Simulation summary

1. rhombohedral tricalcium silicate (R3m), electrons as charge carriers: HSE06 + SOC Seebeck coefficient (1e+18 cm⁻³ doping, 900 K) -542 uV/K, Seebeck coefficient (1e+19 cm⁻³ doping, 900 K) -345 uV/K, Seebeck coefficient (1e+20 cm⁻³ doping, 900 K) -162 uV/K
2. CaInF5 (C2/c), free holes: HSE06 + SOC Seebeck coefficient (1e+18 cm⁻³ doping, 900 K) 857 uV/K, Seebeck coefficient (1e+19 cm⁻³ doping, 900 K) 659 uV/K, Seebeck coefficient (1e+20 cm⁻³ doping, 900 K) 461 uV/K, Seebeck coefficient (1e+21 cm⁻³ doping, 900 K) 265 uV/K
3. LaAgO3 (Pbcm), holes: r2SCAN + SOC (remark: The undoped crystal's own electrons and holes change the coefficient by 10 μV/K or more up to 10¹⁸ per cm³ at 900 K, and the second set's often at heavier doping and lower temperature too. Those values hang on the gap, and on giving electrons and holes the same relaxation time. r2SCAN usually makes a gap too narrow) Seebeck coefficient (1e+18 cm⁻³ doping, 900 K) 790 uV/K, Seebeck coefficient (1e+19 cm⁻³ doping, 900 K) 609 uV/K, Seebeck coefficient (1e+20 cm⁻³ doping, 900 K) 411 uV/K, Seebeck coefficient (1e+21 cm⁻³ doping, 900 K) 216 uV/K
4. Sr5Ge3 (I4/mcm), electrons as charge carriers: r2SCAN + SOC (remark: The undoped crystal's own electrons and holes change the coefficient by 10 μV/K or more up to 10²⁰ per cm³ at 300 K, up to 10²¹ at 600 K and up to 10²¹ at 900 K, and the second set's often at heavier doping and lower temperature too. Those values, of which some even have their sign reversed, hang on the overlap, and on giving electrons and holes the same relaxation time. r2SCAN can close a real gap. HSE06 gives these bands no gap) Seebeck coefficient (1e+18 cm⁻³ doping, 900 K) -10 uV/K, Seebeck coefficient (1e+19 cm⁻³ doping, 900 K) -10 uV/K, Seebeck coefficient (1e+20 cm⁻³ doping, 900 K) -13 uV/K, Seebeck coefficient (1e+21 cm⁻³ doping, 900 K) -43 uV/K
5. Ag2CdSnTe4 (I-42m), holes: r2SCAN + SOC (remark: The undoped crystal's own electrons and holes change the coefficient by 10 μV/K or more up to 10¹⁹ per cm³ at 300 K, up to 10¹⁹ at 600 K and up to 10²⁰ at 900 K, and the second set's often at heavier doping and lower temperature too. Those values, of which some even have their sign reversed, hang on the gap, and on giving electrons and holes the same relaxation time. r2SCAN usually makes a gap too narrow. HSE06 gives these bands a gap of 0.38 eV) Seebeck coefficient (1e+18 cm⁻³ doping, 900 K) -62 uV/K, Seebeck coefficient (1e+19 cm⁻³ doping, 900 K) -6 uV/K, Seebeck coefficient (1e+20 cm⁻³ doping, 900 K) 191 uV/K, Seebeck coefficient (1e+21 cm⁻³ doping, 900 K) 102 uV/K
6. scheelite-type zirconium germanate, electrons as charge carriers: r2SCAN + SOC Seebeck coefficient (1e+18 cm⁻³ doping, 900 K) -779 uV/K, Seebeck coefficient (1e+19 cm⁻³ doping, 900 K) -580 uV/K, Seebeck coefficient (1e+20 cm⁻³ doping, 900 K) -382 uV/K, Seebeck coefficient (1e+21 cm⁻³ doping, 900 K) -186 uV/K
7. Lu2Si2O7 (P43212), electrons: r2SCAN + SOC Seebeck coefficient (1e+18 cm⁻³ doping, 900 K) -550 uV/K, Seebeck coefficient (1e+19 cm⁻³ doping, 900 K) -353 uV/K, Seebeck coefficient (1e+20 cm⁻³ doping, 900 K) -172 uV/K, Seebeck coefficient (1e+21 cm⁻³ doping, 900 K) -62 uV/K
8. Bi2Si3O9 (P6_3/m), free holes: HSE06 + SOC Seebeck coefficient (1e+18 cm⁻³ doping, 900 K) 725 uV/K, Seebeck coefficient (1e+19 cm⁻³ doping, 900 K) 527 uV/K, Seebeck coefficient (1e+20 cm⁻³ doping, 900 K) 330 uV/K, Seebeck coefficient (1e+21 cm⁻³ doping, 900 K) 145 uV/K
9. BeAl2SiN4 (I-42m), electrons as charge carriers: r2SCAN + SOC Seebeck coefficient (1e+18 cm⁻³ doping, 900 K) -561 uV/K, Seebeck coefficient (1e+19 cm⁻³ doping, 900 K) -367 uV/K, Seebeck coefficient (1e+20 cm⁻³ doping, 900 K) -197 uV/K
10. Ca4SnS5 (I4), free holes: r2SCAN + SOC Seebeck coefficient (1e+18 cm⁻³ doping, 900 K) 675 uV/K, Seebeck coefficient (1e+19 cm⁻³ doping, 900 K) 476 uV/K, Seebeck coefficient (1e+20 cm⁻³ doping, 900 K) 276 uV/K, Seebeck coefficient (1e+21 cm⁻³ doping, 900 K) 62 uV/K
11. Li8SnO6 (octalithium stannate) (R-3), free holes: r2SCAN + SOC Seebeck coefficient (1e+18 cm⁻³ doping, 900 K) 899 uV/K, Seebeck coefficient (1e+19 cm⁻³ doping, 900 K) 701 uV/K, Seebeck coefficient (1e+20 cm⁻³ doping, 900 K) 503 uV/K, Seebeck coefficient (1e+21 cm⁻³ doping, 900 K) 305 uV/K
12. CaRu2P2 (I4/mmm), free holes: r2SCAN + SOC (remark: The undoped crystal's own electrons and holes change the coefficient by 10 μV/K or more up to 10²¹ per cm³ at 300 K, up to 10²¹ at 600 K and up to 10²¹ at 900 K, and the second set's often at heavier doping and lower temperature too. Those values, of which some even have their sign reversed, hang on the overlap, and on giving electrons and holes the same relaxation time. r2SCAN can close a real gap. HSE06 gives these bands no gap) Seebeck coefficient (1e+18 cm⁻³ doping, 900 K) -2 uV/K, Seebeck coefficient (1e+19 cm⁻³ doping, 900 K) -2 uV/K, Seebeck coefficient (1e+20 cm⁻³ doping, 900 K) -2 uV/K, Seebeck coefficient (1e+21 cm⁻³ doping, 900 K) -2 uV/K